DFT results

formula  symmetry  functional  electron-phonon coupling λ  experiment
BaIrAs  #198  linear response in PBEsol  0.29  -
Na2PdH2  I4/mmm  linear response in PBEsol  0.13  -
Pd$_4$H$_3$  #166  linear response in PBEsol  0.47  -
Th$_2$Ag$_2$TlPb  #156  linear response in PBEsol  0.40  -
LiIn2  F-43m  linear response in PBEsol  0.59  -
Tl$_2$Cu$_2$Se$_3$  #139  linear response in PBEsol  0.58  -
BaPtBiAs  Cmcm  linear response in PBEsol  0.56  -
TcMo2B2  #127  linear response in PBEsol  0.95  -
Li$_2$LaSb  #225  linear response in PBEsol  0.45  -
RhCuH$_2$  #166  linear response in PBEsol  0.51  -
SrMg  #221  linear response in PBEsol  0.32  -
CaAlGe  #194  linear response in PBEsol  0.22  -
Li$_3$ZrP$_2$  #164  linear response in PBEsol  0.48  -
LaY2B6C3  R-3m  linear response in r²SCAN  0.46  -
Ca$_2$HgGa  #225  linear response in PBEsol  0.47  -
Mg$_4$Hg$_3$Pb  #229  linear response in PBEsol  0.64  -
Pd2Bi2Sb  R3m  linear response in PBEsol  0.84  -
Li$_2$AgB  #164  linear response in r²SCAN  0.41  -
YGe$_2$  #63  linear response in PBEsol  0.61  -
rock-salt TaC  Fm-3m  linear response in r²SCAN  0.96  electron–phonon coupling constant = 0.62
Tl2PdLi  #225  linear response in PBEsol  0.59  -
SrZn$_2$Al$_2$  #139  linear response in PBEsol  0.32  -
Ba$_2$BeSi$_3$  #44  linear response in PBEsol  0.43  -
La6InAl  P4/mmm  linear response in PBEsol  1.69  -